At the r²SCAN+SOC level, holes in C2H2N8O3Pb (C2/c) shows a Seebeck coefficient at 900 K and a carrier concentration of 1e+18 cm⁻³ of 797 uV/K, a Seebeck coefficient at 900 K and a carrier concentration of 1e+19 cm⁻³ of 599 uV/K, a Seebeck coefficient at 900 K and a carrier concentration of 1e+20 cm⁻³ of 400 uV/K and a Seebeck coefficient at 900 K and a carrier concentration of 1e+21 cm⁻³ of 200 uV/K. According to Boltzmann equation in r²SCAN, MgTi4O9 (C2/m) has a relative coherence contribution to the lattice thermal conductivity at 300 K (BTE, r2SCAN) of 36.97 %, an average frequency-normalised phonon linewidth at 300 K (Boltzmann transport, r2SCAN) of 6.09 % and a r²SCAN-calculated mean κph at 300 K of 3.44 W m-1 K-1. According to hybrid DFT (HSE06), Hf3VN (Pm-3m) (on the lattice of Hf3TaN) has a largest atomic spin magnetic moment of 2.166 μ_B. At the DFT (r2SCAN) level, Ti2ZnZr3 (#123) shows an elastic stiffness C11 of 114 GPa, an elastic stiffness C12 of 90.8 GPa, an elastic stiffness C13 of 86.3 GPa, an elastic stiffness C33 of 109 GPa, an elastic stiffness C44 of 41.4 GPa and an elastic stiffness C66 of 39.6 GPa. According to DFT (r2SCAN), B2HfO5 (#43) has a calculated density of 6.87 g/cm3 and an E_coh per atom of 6.95 eV/atom. According to DFT (r2SCAN), Li2CaHfF8 (I-4) has a Raman shift Δν̃ of the most intense peak of 532 cm-1, a strongest Raman peak area as % of total spectral area of 40, a differential Raman cross section per unit volume of the strongest line of 13 ×10⁻⁹ per cm per sr, a sum of the scattering efficiencies of all Raman lines of 34 ×10⁻⁹ per cm per sr and a directionally averaged high-frequency permittivity of 2.24. According to DFT (r2SCAN), CoGa2Ti6 (#189) has a bulk elastic modulus of 127 GPa. According to DFT (r2SCAN), Mg2NiSi (#194) has an optical absorption per unit volume of a small spherical particle in water between 400 and 700 nm of 12 μm²/μm³ and an optical absorption per unit volume of a small spherical particle in water between 700 and 1350 nm of 6.0 μm²/μm³. At the HSE06+SOC level, p-type conduction in Hf3O8Si (#121) shows a peak τ-scaled power factor σS²/τ at 300 K of 24 ×10¹⁰ W/(m K² s), a peak τ-scaled power factor σS²/τ at 600 K of 44 ×10¹⁰ W/(m K² s) and a peak τ-scaled power factor σS²/τ at 900 K of 48 ×10¹⁰ W/(m K² s). According to hybrid DFT (HSE06), a randomly mixed alloy of Zr0.5Hf0.5Se3 (#11) has a bandgap to the lowest conduction state at the zone-edge wave vector (0.5, 0, −0.5) of 1.06 eV and a bandgap to the lowest conduction state at the zone-edge wave vector (0, 0, 0.5) of 1.32 eV. According to DFT (r2SCAN), Mg2In6Bi (C2/m) has an electron occupation of the 6p subshell per bismuth atom of 3.4 and a band center ε_6p − EF of occupied Bi states of -2.94 eV. According to DFT (r2SCAN), Al2Au2Y (#139) has a formation energy per atom of -0.78 eV/atom. At the DFT (r2SCAN) level, MgFeSn4 (I4/mcm) shows a V/N of 22.1 A^3/atom. At the DFT (r2SCAN) level, FePSc (#11) shows a mean Bader charge on scandium atoms of 1.54 e, a mean Bader charge on iron atoms of 0.08 e and a mean Bader charge on phosphorus atoms of -1.62 e. According to DFT-PBEsol, AuGaSe2 (#84) has a computed electronic band gap of 1.91 eV. At the r²SCAN+rVV10 level, C14H12CoF2O6 (P21/c) shows an elastic stiffness C44 of 9.6 GPa, an elastic stiffness C55 of 10.6 GPa, an elastic stiffness C66 of 8.7 GPa, an elastic stiffness C15 of 12.0 GPa, an elastic stiffness C25 of 1.3 GPa and an elastic stiffness C35 of 3.9 GPa. At the PBEsol+SOC level, BiLa5Te4 (#139) shows a plasma frequency along the a axis of 4.3 eV and a plasma frequency ωp along c of 3.8 eV. At the DFT (r2SCAN) level, AlVW (#63) shows a DOS at EF with SOC of 0.36 per eV per atom and a binding energy per atom relative to free atoms (SOC included) of 5.41 eV/atom. According to DFT (r2SCAN), BCdLiO3 (#174) has a band-gap shift per unit pressure of 32.8 meV/GPa, a computed volumetric deformation potential of the energy gap of -3.11 eV, a computed rate of change of the minimum vertical gap with the natural logarithm of volume of -4.56 eV and a bulk modulus of 94.9 GPa. According to r²SCAN+rVV10, OSeTe (#1) has a V/N of 23.2 A^3/atom. At the r²SCAN+rVV10 level, As3CsMg3Zn (#25) shows a mh* along a of 1.0 m_e, a hole mass parallel to the c-axis of 1.3 m_e and an effective hole mass parallel to b of 2.2 m_e. At the r²SCAN+rVV10 level, AgCl6TlZn2 (#15) shows a mean Bader charge on thallium atoms of 0.77 e, a mean Bader charge on silver atoms of 0.63 e, a mean Bader charge on zinc atoms of 1.18 e and a mean Bader charge on chlorine atoms of -0.63 e. According to DFT (r2SCAN), Al2GaPtSr (#107) has an electron occupation of the 5d subshell per platinum atom of 9.1, a band center ε_5d − EF of occupied Pt states of -3.78 eV, an electron occupation of the 4s subshell per gallium atom of 1.2, a band center ε_4s − EF of occupied Ga states of -6.27 eV, an electron occupation of the 4p subshell per gallium atom of 2.6 and a band center ε_4p − EF of occupied Ga states of -2.41 eV. At the DFT (r2SCAN) level, AgPbSbSnTe4 (#47) shows a net spin moment of 0.00 μB per atom.